First-principles data

KBiW₂O₈ (C2/c)
functional: r2SCAN meta-GGA
mean net atomic charge of K from Bader analysis: 0.89 e
mean net atomic charge of Bi from Bader analysis: 2.14 e
mean net atomic charge of W from Bader analysis: 3.07 e
mean net atomic charge of O from Bader analysis: -1.15 e

Ti₅Mo₄Zn (P4/mmm)
functional: r2SCAN meta-GGA
mean net atomic charge of Ti from Bader analysis: 1.09 e
mean net atomic charge of Mo from Bader analysis: -1.13 e
mean net atomic charge of Zn from Bader analysis: -0.96 e

C30H32N4O2S2 (P-1)
functional: r²SCAN+rVV10
mean net atomic charge of C from Bader analysis: 0.17 e
mean net atomic charge of H from Bader analysis: 0.08 e
mean net atomic charge of O from Bader analysis: -1.16 e
mean net atomic charge of N from Bader analysis: -1.32 e
mean net atomic charge of S from Bader analysis: -0.02 e